Calculated properties

With r2SCAN + spin-orbit coupling, we obtain for holes in BaLaAgSeS2 (Cmcm) a Seebeck coefficient α for a doping density of 1e+18/cm³ at 900 K of 718 μV/K, a Seebeck coefficient α for a doping density of 1e+19/cm³ at 900 K of 520 μV/K, a Seebeck coefficient α for a doping density of 1e+20/cm³ at 900 K of 326 μV/K and a Seebeck coefficient α for a doping density of 1e+21/cm³ at 900 K of 152 μV/K.
With hybrid DFT (HSE06), we obtain for a Va_{O} center in amorphous Ge33.33O66.67 (remark: this method failed its lab check; a learned potential made the glass; often metastable) a standard deviation of the (0/-1) charge transition level above the VBM across sites of 0.54 eV.
With DFT (r2SCAN), we obtain for Ni6Sn5Y3 (No. 71) a Drude plasma energy ħΩ_p of 3.31 eV, an RMS Fermi velocity of 3.09 ×10⁵ m/s, a bulk resistivity × electron mean free path of 14.8 ×10⁻¹⁶ Ω m², a minimum plasma energy ħω_p of 2.94 eV, a highest plasma frequency ωp in any direction of 3.80 eV and an electrical resistivity times electron mean free path (ρ·λ) for transport along the best axis of 10.7 ×10⁻¹⁶ Ω m².
Calculations on Ag2CuGaS4 (I-4) with DFT (r2SCAN) yield a second-order elastic constant C16 of -1.0 GPa.
With DFT (r2SCAN), we obtain for LiPt3B (P-62m) a mean Bader effective charge QB of Li of 0.89 e, a mean Bader effective charge QB of Pt of -0.45 e and a mean Bader effective charge QB of B of 0.47 e.
Calculations on electrons in Na3SbS4 (I-43m) with r2SCAN + spin-orbit coupling yield a largest ratio of power factor to scattering time at 300 K with a thermopower of at least 100 μV/K in magnitude of 5.8 ×10¹⁰ W/(m K² s).
With r2SCAN+rVV10 and r2SCAN, we obtain for LuRbS2 (No. 166) a Frohlich constant for electrons of 1.82, an Eb (electron polaron) of 65 meV, an electron effective mass including polaronic renormalisation of 0.73 m_e, a Fröhlich coupling constant α for holes of 2.17, an E_bind of the hole polaron of 77 meV and a polaron mass for holes of 1.2 m_e.
Calculations on Co2FePb (No. 225) (on the lattice of FeCo2Ga) with SevenNet-0 (machine-learned potential) yield an elastic stiffness coefficient c11 of 284.6 GPa, an elastic stiffness coefficient c12 of 291.2 GPa and an elastic stiffness coefficient c44 of 91.64 GPa.
With DFT (r2SCAN), we obtain for Cu3Ga2Ni (No. 12) an unscreened free-electron (Drude) plasma energy of 6.36 eV, a minimum Drude plasma frequency over polarization directions of 5.48 eV, a lowest volume plasmon energy Ep of 15.11 eV, a negative of the ratio of the real to the imaginary part of the permittivity at 633 nm of 0.39, a total solar absorptance of an opaque surface of 30 % and a light transmittance τv of a 10 nm layer of 27 %.
Calculations on La on Ca's site in wollastonite (CaSiO3) (P-1) (site 2i at 0.26 0.43 0.7, in the growth that favours it most) with r2SCAN with HSE06 band edges (remark: further charges may be stable) yield a defect formation energy E^f for a mid-gap Fermi level of -0.54 eV.
With DFT (r2SCAN), we obtain for BiCs2F6Rb (No. 225) a bulk elastic modulus of 29 GPa.
With r2SCAN+rVV10, we obtain for In3TeSe3 (R-3) a second-order elastic constant C15 of 2.2 GPa.